* RuAuBe$_2$ (P4/mmm, No. 123): r2SCAN volume of the conventional unit cell 46.64 Å³, number of formula units Z 1
* Ti2FeRh (Fm-3m): r2SCAN cell volume V (Z = 4) 226.2 Å³, volume per atom 14.14 Å³
* Zr$_4$RuRh$_3$ (Amm2, No. 38): r2SCAN unit-cell volume 286.4 Å³, number of atoms in the cell 16
* cadmium diazide (Cd(N$_3$)$_2$) (R$\bar{3}$m, No. 166): r2SCAN volume of the conventional unit cell (hexagonal axes, 21 atoms) 295.3 Å³
* chalcopyrite silver aluminium diselenide: r2SCAN volume of the conventional unit cell 393.8 Å³, number of atoms in the cell 16
* Ge3Sn2SiN8 (Pm): PET-MAD-S 1.6 (machine-learned potential) conventional cell volume 186.0 Å³, number of formula units Z 1
* Fe5 In1 Sm1 (P6<sub>3</sub>/mmc, #194): PBE unit cell volume 436.0 Å³, number of atoms in the cell 28
* AcB$_6$ (Pm$\bar{3}$m, No. 221): r2SCAN conventional cell volume (Z = 1) 74.27 Å³
* 2H-gallium monoarsenide: PET-OMat-S (machine-learned potential) volume of the conventional unit cell (4 atoms) 95.25 Å³
* α-Ce$_3$Al: RPBE cell volume 215.8 Å³, number of formula units Z 2, volume per atom 26.98 Å³
* CsHoTe$_2$ (I$\bar{4}$2d, No. 122): PBE volume of the conventional unit cell (Z = 4) 829.9 Å³
* CuZr (Cm, No. 8): MACE-MPA-0 (machine-learned potential) cell volume V 284.6 Å³, number of formula units Z 8
* VCr$_3$SeS$_5$ (P1, No. 1): MACE-MPA-0 (machine-learned potential) (remark: not the ground state) unit cell volume (Z = 1) 181.8 Å³
* La$_6$AgSb$_5$ (Cmcm, No. 63): r2SCAN unit cell volume 1660 Å³, number of formula units Z 4
* hexagonal close-packed elemental magnesium: PBEsol volume of the unit cell 44.98 Å³, number of atoms in the cell 2
* niobium monoarsenide (NbAs) (I4$_1$md, No. 109): PBE unit cell volume 141.8 Å³, number of atoms in the cell 8